Calculated properties

tetragonal LiAsTeO6 (space group P42nm, No. 102)
functional: r²SCAN with spin-orbit coupling
spin splitting at the valence edge in r2SCAN: 0.000 meV
linear coefficient of the valence edge's spin splitting in r2SCAN: 0.00 eV Å
share of Rashba's pattern in the valence edge's spins in r2SCAN: 0.00 %
spin splitting at the conduction edge in r2SCAN: 0.000 meV
linear coefficient of the conduction edge's spin splitting in r2SCAN: 0.01 eV Å